1. SiSn (P3m1): HSE06 unit cell volume 271.0 Å³, number of formula units Z 5